compound; space group; method; remark; formation enthalpy [eV atom⁻¹]
ScZr₄Ni₅Sn₅; #160; r2SCAN; -; -0.73
NaMgSbS3; P21/m; r²SCAN+rVV10; -; -1.05
Ti₂Ir; #140; PET-OMAD-S (machine-learned potential); -; -0.56
InCrO₃; #62; r²SCAN+U; -; -2.12
ordered Hf₀.₅Zr₀.₅O₂; #7; PBEsol; -; -3.61
Ti8Nb6Al; R-3; r2SCAN; -; 0.00
CsCoMo₂O₈; #12; r²SCAN+U; -; -1.85
NaIBr₂; #194; MACE-MPA-0 (machine-learned potential); -; -1.00
V₆PdPt; #200; r2SCAN; -; -0.32
Cu3NiO6; C2/m; r²SCAN+U; -; -0.65
Cu₂GaBSe₃S; #6; PET-MAD-S 1.6 (machine-learned potential); -; -0.39
WCr₂PtP; #123; SCAN; doubtful: it includes the strain energy of another functional's geometry; 0.53